{"formula": "orthorhombic Na2Mg2CS", "sg": "Pmm2, #25", "xc": "GGA-PBEsol", "cell volume [Å³]": 123.3, "number of formula units Z": 1, "volume per atom [Å³]": 20.55}
{"formula": "AgHg2InSe3S", "sg": "Cm", "xc": "r²SCAN", "cell volume (Z = 2) [Å³]": 446.7}